Calculated properties

crystal; method; remark; result
cubic RuS2(100)/cubic PbTiO3(100); r2SCAN+rVV10; -; "work of interfacial separation 1.01 J/m²; shortest nearest-neighbor distance across the interface 2.56 Å; interface dipole barrier -0.447 eV"
tetragonal WB(112)/tetragonal BaAl2Te4(100); r2SCAN+rVV10; this method failed a lab check: work of separation; work of interfacial separation 0.759 J/m²
Pmmm KAuO2(011) on Cmcm BaZnOS(110); r2SCAN+rVV10; -; "work of interfacial separation 0.923 J/m²; shortest nearest-neighbor distance across the interface 2.02 Å; interface dipole barrier -0.823 eV"
P-3m1 BaMg2P2(10-11) on F-43m ZnTe(100); r2SCAN+rVV10; -; "work of interfacial separation 0.85 J/m²; shortest nearest-neighbor distance across the interface 2.36 Å; interface dipole barrier -1.44 eV"
hexagonal MgB2(0001)/trigonal SnSe2(0001), coincidence cell 2; r2SCAN+rVV10; this method failed a lab check: work of separation; work of interfacial separation 2.05 J/m²
R3m GeTe(11-20) on R-3m YOF(01-12); r2SCAN+rVV10; -; "work of interfacial separation 0.441 J/m²; shortest nearest-neighbor distance across the interface 1.95 Å; interface dipole barrier 1.13 eV"
P42/mnm GeO2(100) on F-43m TiPtGe(110); r2SCAN+rVV10; -; "work of interfacial separation 2.45 J/m²; shortest nearest-neighbor distance across the interface 1.79 Å; interface dipole barrier 1.79 eV"
hexagonal Zn(0001)/orthorhombic AlGaN2(110) [wurtzite (10-10)], coincidence cell 3; r2SCAN+rVV10; this method failed a lab check: work of separation; work of interfacial separation 1.39 J/m²
tetragonal MoO2(100)/cubic RbF(100); r2SCAN+rVV10; this method failed a lab check: work of separation; work of interfacial separation 0.18 J/m²
Ir(001) bonded to BeAl2O4(100) (olivine type); r2SCAN+rVV10; this method failed a lab check: a work of adhesion's change between two substrates; "work of separation (WoS) 1.99 J/m²; work of adhesion (capped at twice the metal surface energy) 1.99 J/m²; wetting angle 116 °"
hexagonal Zn(0001)/cubic Ag(111); r2SCAN+rVV10; -; "work of interfacial separation 1.73 J/m²; shortest nearest-neighbor distance across the interface 2.69 Å; contact potential difference -0.266 eV"
cubic AuZn(100)/cubic CdS(110); r2SCAN+rVV10; this method failed a lab check: work of separation; work of interfacial separation 1.02 J/m²
tetragonal In(001)/hexagonal NbGe2(10-10); r2SCAN+rVV10; -; "work of interfacial separation 1.80 J/m²; shortest nearest-neighbor distance across the interface 2.86 Å; contact potential difference 0.266 eV"
cubic Ni(111)/tetragonal CdZnTe2(100) [zincblende (110)]; r2SCAN+rVV10; this method failed a lab check: work of separation; work of interfacial separation 1.49 J/m²
P63/mcm Ti5Si3(10-10) on P42/nmc HfO2(100), fit 2; r2SCAN+rVV10; this method failed a lab check: work of separation; work of interfacial separation 2.73 J/m²
Zn(0001) bonded to ZrO2(111) (baddeleyite structure); r2SCAN+rVV10; this method failed a lab check: a work of adhesion's change between two substrates; "work of separation (WoS) 0.56 J/m²; work of adhesion (capped at twice the metal surface energy) 0.56 J/m²"
P-3m1 La2O3(0001) on I-42d MgGeAs2(110); r2SCAN+rVV10; -; "work of interfacial separation 0.84 J/m²; shortest nearest-neighbor distance across the interface 1.81 Å; interface dipole barrier -1.06 eV"
rhombohedral LaAlO3(11-20)/cubic PbS(110); r2SCAN+rVV10; -; "work of interfacial separation 0.63 J/m²; shortest nearest-neighbor distance across the interface 2.57 Å; interface dipole barrier 0.66 eV"
rhombohedral Al2O3(0001)/cubic AlAs(110), coincidence cell 2; r2SCAN+rVV10; -; "work of interfacial separation 1.09 J/m²; shortest nearest-neighbor distance across the interface 1.71 Å; interface dipole barrier -1.19 eV"
monoclinic SrGa4O7(100)/tetragonal ScPO4(110); r2SCAN+rVV10; -; "work of interfacial separation 1.07 J/m²; shortest nearest-neighbor distance across the interface 1.91 Å; interface dipole barrier -1.78 eV"
tetragonal Sn(101)/cubic HoRh(110), coincidence cell 2; r2SCAN+rVV10; -; "work of interfacial separation 2.28 J/m²; shortest nearest-neighbor distance across the interface 2.63 Å; contact potential difference 0.621 eV"
Fm-3m Cs2SnCl6(111) on P-3m1 SrMg2As2(0001); r2SCAN+rVV10; -; "work of interfacial separation 0.440 J/m²; shortest nearest-neighbor distance across the interface 2.45 Å; interface dipole barrier 0.838 eV"
tetragonal Mo2N(001)/tetragonal TaTe4(100); r2SCAN+rVV10; -; "work of interfacial separation 1.56 J/m²; shortest nearest-neighbor distance across the interface 2.75 Å; contact potential difference -1.22 eV"
Pm-3m MgAg(111) on P63/mmc ZrNi3(0001); r2SCAN+rVV10; -; "work of interfacial separation 2.64 J/m²; shortest nearest-neighbor distance across the interface 2.57 Å; contact potential difference -0.80 eV"
hexagonal WC(11-20)/hexagonal Pt2B(0001); r2SCAN+rVV10; -; "work of interfacial separation 4.53 J/m²; shortest nearest-neighbor distance across the interface 2.13 Å; contact potential difference -0.690 eV"
P21/m MoTe2(001) on P63/mmc Ru(0001); r2SCAN+rVV10; -; "work of interfacial separation 1.81 J/m²; shortest nearest-neighbor distance across the interface 2.63 Å; contact potential difference -0.317 eV"
orthorhombic Li3PO4(100)/trigonal BaMg2Bi2(10-11); r2SCAN+rVV10; -; "work of interfacial separation 0.53 J/m²; shortest nearest-neighbor distance across the interface 2.05 Å; interface dipole barrier -1.01 eV"
rhombohedral RbNdO2(10-14)/cubic BP(110); r2SCAN+rVV10; -; "work of interfacial separation 0.360 J/m²; shortest nearest-neighbor distance across the interface 3.13 Å; interface dipole barrier -1.26 eV"
P-3m1 Ta2C(01-11) on I-42d CuInSe2(103); r2SCAN+rVV10; this method failed a lab check: work of separation; work of interfacial separation 2.22 J/m²
cubic ZnSe(110)/cubic K2Te(110); r2SCAN+rVV10; -; "work of interfacial separation 0.507 J/m²; shortest nearest-neighbor distance across the interface 2.71 Å; interface dipole barrier 2.14 eV"
P2/c ZnWO4(110) on Pnma Sr3SiO(100); r2SCAN+rVV10; -; "work of interfacial separation 2.13 J/m²; shortest nearest-neighbor distance across the interface 2.22 Å; interface dipole barrier 2.15 eV"
tetragonal AlGaAs2(112) [zincblende (110)]/monoclinic SrNb2O6(010); r2SCAN+rVV10; -; "work of interfacial separation 0.710 J/m²; shortest nearest-neighbor distance across the interface 1.82 Å; interface dipole barrier 1.19 eV"